Simulation summary

Within r2SCAN+rVV10, Cs3NdCl6 [Pbcm, No. 57] is found to have an avg. Bader charge (Cs) of 0.87 e, an avg. Bader charge (Nd) of 2.14 e and an avg. Bader charge (Cl) of -0.79 e.